YRh2(100) (Fd-3m) deposited on Bi2GeTe4(0001) (R-3m)
functional: r²SCAN+rVV10
shortest film–substrate distance: 2.58 angstrom
interface dipole Δ: -1.10 eV

P-62m Pd2Si(10-10) on Fm-3m PbS(100)
functional: r²SCAN+rVV10
shortest film–substrate distance: 2.32 angstrom

LaPb3(100) (Pm-3m) deposited on InTaO4(11-1) (P2/c)
functional: r²SCAN+rVV10
shortest film–substrate distance: 2.20 angstrom
interface dipole Δ: -1.31 eV

MoO2(10-1) (P2_1/c) deposited on AlSb(110) (F-43m)
functional: r²SCAN+rVV10
shortest film–substrate distance: 1.73 angstrom
interface dipole Δ: 0.309 eV